Simulation summary

- HoMgRuH6 [F-43m]: anisotropic Eliashberg theory in r2SCAN r2SCAN superconducting critical temperature from the anisotropic Eliashberg equations 29.5 K
- tetragonal NbPd3 (001) on a tetragonal Cu2CdGeSe4 (001) substrate: r2SCAN+rVV10 (remark: this method failed a lab check: work of separation) work of separation 2.72 J/m²
- Pb6CdTeO10 [C2221]: r²SCAN average Bader charge of Pb 1.30 e, average Bader charge of Cd 1.29 e, average Bader charge of Te 3.34 e, average Bader charge of O -1.24 e
- CaPb2SnTe4 [P4/mmm]: r2SCAN+rVV10 shear modulus μ 27 GPa, Young modulus 67 GPa
- orthorhombic Sc3Pd4Ge2Si2 [Immm]: r²SCAN real permittivity ε′ at 633 nm 6.5, imaginary part of the dielectric constant at a wavelength of 633 nm 19
- monoclinic LiCoCl3 [P2_1/m]: r2SCAN+U+rVV10 first-neighbor distance r(Co–Cl) 2.25 Å, first-neighbor distance r(Li–Cl) 2.41 Å
- monoclinic Ho2NiB4O10 [P2_1/c]: r2SCAN+U cv at 298 K 0.419 J g⁻¹ K⁻¹
- cubic La4PdZn [F-43m]: r²SCAN average QTAIM atomic volume of La 29.8 Å3, average QTAIM atomic volume of Pd 30.2 Å3, average QTAIM atomic volume of Zn 29.1 Å3